DFT results

We ran r²SCAN+rVV10 on Bi (space group Pmmn, no. 59) and found that its spectral width of the indefinite-permittivity range is 0.08 eV and its average imaginary part of the interband relative permittivity (800–2500 nm) is 69.

When Mg2SiO4 (space group Cmc21, no. 36) (T = 300 K) is calculated with DFT-r2SCAN, the lattice thermal conductivity along the a axis within a single 100 nm grain is 12 W/m·K, the lattice thermal conductivity along the b axis within a single 100 nm grain is 4.6 W/m·K and the c-axis κ_ph within one 100 nm crystallite is 5.7 W/m·K.

We ran DFT-r2SCAN on HfMg2Sc (space group P4mm, no. 99) and found that its interband contribution to ε_2 at 0.5 eV is 31, its interband contribution to ε_2 at 0.75 eV is 52, its interband contribution to ε_2 at 1 eV is 35, its interband contribution to ε_2 at 1.25 eV is 45, its interband contribution to ε_2 at 1.5 eV is 35 and its interband contribution to ε_2 at 2 eV is 25.

We ran r²SCAN+SOC on Ga8MnZr2 (space group P4/mmm, no. 123) and found that its Zr orbital magnetic moment (spin quantization axis along c) is 0.000 μ_B.

When NiCo4RhRu2 (space group P4/mmm, no. 123) is calculated with DFT-r2SCAN, the net magnetic moment μ is 1.59 μB/atom.

We ran DFT-r2SCAN on the (001) surface plane of Sn2PdMgSr (space group P4/nmm, no. 129) (half a plane of Sr termination above Sn) and found that its vacuum work function is 3.17 eV.

When Cu2InBS4 (space group I-4) (at 600 K) is calculated with DFT-r2SCAN, the phonon thermal conductivity is 2.0 W/m·K, the lattice thermal conductivity without isotope scattering is 2.0 W/m·K, the lattice thermal conductivity of a polycrystal with 100 nm grains is 1.5 W/m·K, the lattice heat diffusivity is 0.89 mm²/s, the heat capacity at constant volume (C_v) is 2.27 MJ/(m³ K) and the heat-capacity-weighted anharmonic linewidth-to-frequency ratio in percent is 7.9.

When Ru2NiCu5 (space group P3m1) is calculated with DFT-r2SCAN, the formation energy from the elements is 0.17 eV atom⁻¹.